{"formula": "ZrFe2B4", "sg": "Immm", "case": "on the lattice of TaFe2B4", "xc": "PBEsol+DMFT", "electronic specific heat coefficient [mJ/(mol K²)]": 28.805}